{"formula": "CuIn", "sg": "Cmcm", "xc": "r²SCAN", "450 nm reflectance [%]": 74, "550 nm reflectance [%]": 72, "633 nm reflectance [%]": 69, "650 nm reflectance [%]": 70}